Calculated properties

orthorhombic Ru$_2$IrAg (Pmmm) by PBE => unit cell volume 59.72 Å³, number of formula units Z 1
hexagonal ThIrZn (P$\bar{6}$2m) by MACE-MPA-0 (machine-learned potential) => conventional cell volume 184.5 Å³, number of formula units Z 3, volume per atom 20.50 Å³